Computed values

formula & symmetry & method & result \\
\hline
C6 Cd1 Cs2 Fe1 N6 & Fm$\bar{3}$m, no. 225 & HSE06 & theoretical band gap 5.75 eV \\
Al2 Cl1 La2 & R$\bar{3}$m, no. 166 & r2SCAN+rVV10 & ρ 4.72 g cm⁻³; ΔE vs. competing phases -12 meV atom⁻¹; crystal binding energy relative to isolated atoms 4.61 eV per atom; DOS at E$_F$ 0.39 per eV per atom \\
Cu3Au-type Pd$_3$Sn & - & HSE06 & theoretical band gap 0.00 eV \\
B1 Tl1 Zr1 & P$\bar{6}$m2, no. 187 & r²SCAN & ρ 9.71 g cm⁻³; crystal binding energy relative to isolated atoms 5.19 eV per atom; DOS at E$_F$ 0.40 per eV per atom \\